Calculated properties

SnP2O6F2 in P-3 | r2SCAN+rVV10 | E_f -2.4 eV atom⁻¹
MgCu4P2 in R-3m | HSE06 hybrid DFT (remark: doubtful: it includes the strain energy of another functional's geometry) | E_f -0.2 eV atom⁻¹